Simulation summary

r²SCAN run on Pr3Ni6Ga2 (No. 229) finished: number of electrons per f.u. not assigned to any atom = 0.05
r²SCAN run on BaSr5Ag (No. 11) finished: number of electrons per f.u. not assigned to any atom = 0.53
r²SCAN run on Y6Sc2Mg (P42/mnm) finished: number of electrons per f.u. not assigned to any atom = 0.04
r²SCAN run on SrCaLa2Ru (No. 123) finished: number of electrons per f.u. not assigned to any atom = 0.03
r²SCAN run on Ca5Mg4 (No. 139) finished: number of electrons per f.u. not assigned to any atom = 0.96
r²SCAN run on Zr8Fe2Ni (No. 12) finished: number of electrons per f.u. not assigned to any atom = 0.04
r²SCAN run on Sc3CuZn (No. 63) finished: number of electrons per f.u. not assigned to any atom = 0.21
r²SCAN run on Y2Sc5 (No. 12) finished: number of electrons per f.u. not assigned to any atom = 0.10
r²SCAN run on Sc3MgC4 (No. 71) finished: number of electrons per f.u. not assigned to any atom = 0.37